Computed values

Compound & Symmetry & Case & Theory & γ (r2SCAN, with SOC correction if any) [mJ/(mol K²)] \\
\hline
tetragonal Li2Nb5Pd & P4/nmm, #129 & spin-orbit: if heavy & r2SCAN with the coupling to phonons & 32.53 \\
tetragonal Ti5Si3 & I4/mcm, #140 & spin-orbit: if heavy & r2SCAN with the coupling to phonons & 14.02 \\